{"formula": "Co0.67Ta0.18Si0.15 glass", "xc": "r²SCAN", "remark": "a learned potential made the glass; some cells are partly ordered", "vibrational entropy (300 K) [k_B per atom]": 3.61, "ZPVE [meV atom⁻¹]": 37.9}
{"formula": "amorphous Si43N27C21H9 at 2.429 g/cm³", "xc": "r2SCAN+rVV10", "remark": "a learned potential made the glass", "vibrational entropy (300 K) [k_B per atom]": 1.25, "ZPVE [meV atom⁻¹]": 115}
{"formula": "amorphous BSiOxNy (B:Si = 50:50, O:N = 92:8)", "xc": "r2SCAN+rVV10", "remark": "a learned potential made the glass", "vibrational entropy (300 K) [k_B per atom]": 1.62, "ZPVE [meV atom⁻¹]": 117}
{"formula": "amorphous Ge50Si8Se42", "xc": "r2SCAN+rVV10", "remark": "a learned potential made the glass", "vibrational entropy (300 K) [k_B per atom]": 4.45, "ZPVE [meV atom⁻¹]": 30.8}
{"formula": "amorphous Al76Zr18Si6 oxide", "xc": "r2SCAN+rVV10", "remark": "a learned potential made the glass", "vibrational entropy (300 K) [k_B per atom]": 1.70, "ZPVE [meV atom⁻¹]": 87.6}
{"formula": "amorphous Sn0.44In0.39Ga0.17O1.72", "xc": "r2SCAN+rVV10", "remark": "a learned potential made the glass", "vibrational entropy (300 K) [k_B per atom]": 2.48, "ZPVE [meV atom⁻¹]": 66.2}
{"formula": "Ta0.76Ti0.24 glass", "xc": "r²SCAN", "remark": "a learned potential made the glass; some cells are partly ordered", "vibrational entropy (300 K) [k_B per atom]": 4.67, "ZPVE [meV atom⁻¹]": 25.5}
{"formula": "amorphous Ge0.32As0.13Se0.55", "xc": "r2SCAN+rVV10", "remark": "a learned potential made the glass", "vibrational entropy (300 K) [k_B per atom]": 4.77, "ZPVE [meV atom⁻¹]": 27.8}
{"formula": "amorphous La61Si22Al11Zr6 oxide", "xc": "r2SCAN+rVV10", "remark": "a learned potential made the glass", "vibrational entropy (300 K) [k_B per atom]": 2.60, "ZPVE [meV atom⁻¹]": 68.1}
{"formula": "amorphous Sb11Te69Se11S9", "xc": "r2SCAN+rVV10", "remark": "a learned potential made the glass", "vibrational entropy (300 K) [k_B per atom]": 5.93, "ZPVE [meV atom⁻¹]": 18.9}
{"formula": "amorphous HfAlOxNy (Hf:Al = 76:24, O:N = 50:50)", "xc": "r2SCAN+rVV10", "remark": "a learned potential made the glass", "vibrational entropy (300 K) [k_B per atom]": 2.29, "ZPVE [meV atom⁻¹]": 72.7}
{"formula": "amorphous In2O3–SnO2–ZnO (63.3 mol% In2O3, 13 mol% SnO2, 23.7 mol% ZnO)", "xc": "r2SCAN+rVV10", "remark": "a learned potential made the glass", "vibrational entropy (300 K) [k_B per atom]": 2.69, "ZPVE [meV atom⁻¹]": 60.0}
{"formula": "amorphous Hf0.65Si0.22Y0.13O1.935", "xc": "r2SCAN+rVV10", "remark": "a learned potential made the glass", "vibrational entropy (300 K) [k_B per atom]": 2.30, "ZPVE [meV atom⁻¹]": 74.8}
{"formula": "amorphous Al50Hf29Sc21 oxide", "xc": "r2SCAN+rVV10", "remark": "a learned potential made the glass", "vibrational entropy (300 K) [k_B per atom]": 1.96, "ZPVE [meV atom⁻¹]": 79.2}
{"formula": "amorphous Si51La34B15 oxide", "xc": "r2SCAN+rVV10", "remark": "a learned potential made the glass", "vibrational entropy (300 K) [k_B per atom]": 2.13, "ZPVE [meV atom⁻¹]": 90.7}
{"formula": "amorphous La0.4Zr0.31Ti0.29O1.8", "xc": "r2SCAN+rVV10", "remark": "a learned potential made the glass", "vibrational entropy (300 K) [k_B per atom]": 2.53, "ZPVE [meV atom⁻¹]": 63.5}
{"formula": "amorphous Si0.43Se0.57", "xc": "r2SCAN+rVV10", "remark": "a learned potential made the glass", "vibrational entropy (300 K) [k_B per atom]": 3.88, "ZPVE [meV atom⁻¹]": 42.4}
{"formula": "amorphous Si0.78B0.12Al0.1O1.89", "xc": "r2SCAN+rVV10", "remark": "a learned potential made the glass; the cells have voids", "vibrational entropy (300 K) [k_B per atom]": 1.70, "ZPVE [meV atom⁻¹]": 106}
{"formula": "amorphous B51Mg26Si13Ca10 oxide", "xc": "r2SCAN+rVV10", "remark": "a learned potential made the glass", "vibrational entropy (300 K) [k_B per atom]": 1.70, "ZPVE [meV atom⁻¹]": 108}
{"formula": "amorphous SiMgLaOxNy (Si:Mg:La = 74:18:8, O:N = 73:27)", "xc": "r2SCAN+rVV10", "remark": "a learned potential made the glass", "vibrational entropy (300 K) [k_B per atom]": 1.68, "ZPVE [meV atom⁻¹]": 98.0}
{"formula": "amorphous Si0.42Al0.31B0.16Mg0.11O1.655", "xc": "r2SCAN+rVV10", "remark": "a learned potential made the glass", "vibrational entropy (300 K) [k_B per atom]": 1.68, "ZPVE [meV atom⁻¹]": 102}
{"formula": "amorphous As25Sb14Se61", "xc": "r2SCAN+rVV10", "remark": "a learned potential made the glass", "vibrational entropy (300 K) [k_B per atom]": 5.20, "ZPVE [meV atom⁻¹]": 24.6}
{"formula": "amorphous Ni0.65Hf0.16Co0.09N0.1", "xc": "r²SCAN", "remark": "a learned potential made the glass", "vibrational entropy (300 K) [k_B per atom]": 3.69, "ZPVE [meV atom⁻¹]": 38.0}
{"formula": "amorphous Co0.57B0.34P0.09", "xc": "r²SCAN", "remark": "a learned potential made the glass", "vibrational entropy (300 K) [k_B per atom]": 2.47, "ZPVE [meV atom⁻¹]": 61.5}